DFT results

| Crystal | Space group | Case | experiment | Functional | Remark | Result |
|---|---|---|---|---|---|---|
| TmLuO₂(O₂) | #2 | - | - | HSE | 4f levels left out | calculated smallest direct gap 5.52 eV |
| Bi₃O₄Cl | #15 | on the r2SCAN structure | - | an optimally tuned hybrid with spin-orbit coupling | - | calculated smallest direct gap 3.69 eV |
| barium zinc manganese fluoride (BaZnMnF₇) | #14 | - | - | HSE | - | calculated smallest direct gap 3.63 eV |
| FrMgNiF6 | Imma | - | - | HSE | - | calculated smallest direct gap 3.12 eV; bandgap calculated with spin–orbit coupling (SOC) 3.12 eV |
| (NH₄)₃Pb₃BiTe₄F₄ | #156 | - | - | HSE | - | calculated smallest direct gap 0.56 eV |
| calcium gold fluoride (CaAu₂F₈) | #124 | - | - | HSE | - | calculated smallest direct gap 4.30 eV; bandgap calculated with spin–orbit coupling (SOC) 4.24 eV; calculated Eg^dir (with SOC) 4.24 eV |
| barium calcium titanium oxide (BaCaTi₂O₆) | #38 | - | - | HSE | - | calculated smallest direct gap 4.15 eV; mass per unit volume 5.03 g/cc; signed distance to the hull of all other phases (positive above) 29 meV per atom |
| rutile (TiO₂) | - | - | smallest direct gap 3.2 eV (rutile), band gap 3.0 eV (rutile, bulk) | HSE | - | calculated smallest direct gap 3.38 eV; bandgap calculated with spin–orbit coupling (SOC) 3.38 eV |
| Co₃(BO₃)(PO₄) | #8 | - | - | HSE | - | calculated smallest direct gap 4.59 eV |
| cesium terbium zinc selenide (CsTbZnSe₃) | #63 | - | - | HSE | 4f levels left out | calculated smallest direct gap 3.08 eV; bandgap calculated with spin–orbit coupling (SOC) 2.96 eV |
| strontium titanium vanadium oxide (SrTiV₂O₈) | #15 | - | - | HSE | - | calculated smallest direct gap 4.01 eV; bandgap calculated with spin–orbit coupling (SOC) 3.94 eV |
| bismuth iridium sulfide (BiIrS) | #198 | - | density 12.41 g/cm³ (pyrite type, 298 K, ordered, X-ray density) | HSE | - | calculated smallest direct gap 1.80 eV; mass per unit volume 12.39 g/cc; signed distance to the hull of all other phases (positive above) -27 meV per atom |
| MgFe₄(PO₄)₄ | #6 | - | - | r2SCAN+U | - | calculated smallest direct gap 1.73 eV |
| NaCuNiF6 | P-31c | - | - | r2SCAN+U | - | calculated smallest direct gap 1.56 eV |
| sodium gallium antimonide (Na₂Ga₃Sb₃) | #62 | - | - | HSE | - | calculated smallest direct gap 0.88 eV; bandgap calculated with spin–orbit coupling (SOC) 0.77 eV; calculated Eg^dir (with SOC) 0.80 eV |
| SrTeO₃ | #14 | - | - | HSE | - | calculated smallest direct gap 5.11 eV |